Calculated properties

- Ba6Sn2F [#14]: r2SCAN distance to the convex hull 94 meV/atom, cohesive energy (E_coh) 3.30 eV/atom, density 4.58 g/cm^3, SOC-corrected formation energy -1.118 eV/atom
- Ca2Yb(BO3)2 [#12]: r2SCAN 400–700 nm absorption cross section per volume of a sphere in water in the small-particle limit 4.8 μm²/μm³, 700–1350 nm absorption cross section per volume of a sphere in water in the small-particle limit 4.8 μm²/μm³
- TaClF8 [Pcca]: r2SCAN+rVV10 main component Vzz of the EFG tensor at Ta -15.6 ×10²¹ V/m², Ta-site field-gradient asymmetry parameter 0.10, Ta quadrupolar coupling constant CQ (absolute value) 1197 MHz, frequency of the uppermost Ta NQR line 256 MHz, main component Vzz of the EFG tensor at Cl -78.7 ×10²¹ V/m², Cl-site field-gradient asymmetry parameter 0.20
- ZrNi4Al3 [#166]: r2SCAN 400–700 nm absorption cross section per volume of a sphere in water in the small-particle limit 22 μm²/μm³, 700–1350 nm absorption cross section per volume of a sphere in water in the small-particle limit 6.3 μm²/μm³
- wurtzite magnesium telluride, ε_biax = -0.75% in the (0001) plane: r2SCAN (remark: without LO-TO splitting) ω_max(Γ) 270 1/cm
- molybdenum(VI) dichloride dioxide (MoO2Cl2) [#26], atomically thin sheet, 2 ML: HSE06 surface IP 8.98 eV
- Zr9V4S [#63]: r2SCAN closest Zr–S contact distance 2.61 Å, smallest vanadium–vanadium separation d_min 2.66 Å, closest Zr–V contact distance 2.82 Å
- CsPH2Cl8 [#2]: r2SCAN+rVV10 energy spacing of the two uppermost valence bands 0.07 eV